{"formula": "MgSiO3 ilmenite", "case": "N interstitial (N_i)", "xc": "r2SCAN", "relaxation volume Ω_rel of an interstitial nitrogen atom [Å³]": 14.3, "net spin moment change of the simulation cell after inserting one nitrogen atom [μ_B]": 1}